compound	symmetry	theory	result
CuGeSiP3	Cm	r²SCAN	density 3.85 g/cm3; decomposition energy (negative if stable) 7 meV atom⁻¹; crystal binding energy relative to isolated atoms 3.97 eV/atom; DOS at EF 0.04 per eV per atom
Mn7Sb10O18I8	P-1	r²SCAN+U+rVV10	density 5.24 g/cm3; decomposition energy (negative if stable) 1 meV atom⁻¹
monoclinic Al2Nd4O9	-	r²SCAN+rVV10	density 5.73 g/cm3; decomposition energy (negative if stable) 52 meV atom⁻¹
Al2N11ZnZr7	Pm, monoclinic	r²SCAN	density 5.86 g/cm3; crystal binding energy relative to isolated atoms 6.46 eV/atom; DOS at EF 0.148 per eV per atom